DFT results

rubidium chromium fluoride Rb₂CrF₄ (No. 123) by DFT-HSE06 => calculated least direct gap 4.32 eV, density 3.24 g/cm³
Br1 Mn1 O1 (No. 11) by r2SCAN+rVV10 => calculated least direct gap 0.77 eV
H6 S1 Si2 (No. 34) by DFT-HSE06 => calculated least direct gap 5.30 eV
Cl1 Li5 S2 (No. 44) by DFT-r2SCAN => calculated least direct gap 4.24 eV
Ba1 H1 In1 O2 (No. 123) by DFT-HSE06 => calculated least direct gap 2.62 eV
rubidium gold selenide RbAuSe (No. 63) by DFT-PBE => calculated least direct gap 1.89 eV
F4 Lu2 O3 Zr1 (No. 5) by DFT-HSE06 => calculated least direct gap 6.75 eV
RuS2 (I-4m2) by DFT-HSE06 => calculated least direct gap 1.14 eV [experiment: RuS2 (Pa-3): smallest direct gap = 1.85 eV]